MACE-MPA-0 (machine-learned potential) predicts that Sr2GaSbO6 (I4/m) has a unit cell volume (20 atoms) of 254.2 Å³. PET-MAD-S 1.6 (machine-learned potential) predicts that La4AsTe3 (R-3m, no. 166) has a unit cell volume (hexagonal axes) of 786.9 Å³, a number of atoms in the cell of 24 and a volume per atom of 32.79 Å³. PBEsol+U predicts that NiCeAs (P63/mmc, no. 194) has a unit cell volume (Z = 2) of 111.1 Å³ and a volume per atom of 18.52 Å³. SG4 gives TcRb2CsO4 (I-42m, no. 121) a unit cell volume (Z = 2) of 347.0 Å³. DFT (r2SCAN) predicts that Mg2Au4Y (I4/mmm, no. 139) has a unit cell volume of 268.9 Å³ and a number of atoms in the cell of 14. DFT (r2SCAN) predicts that Y5InN6 (P2/m) has a unit cell volume (Z = 1) of 172.3 Å³. r2SCAN+rVV10 gives Ni2TaTeSe (Pnma, no. 62) a unit cell volume of 369.4 Å³ and a number of atoms in the cell of 20. DFT (r2SCAN) predicts that Pd2CdF6 (P-1, no. 2) has a unit cell volume (18 atoms) of 279.9 Å³.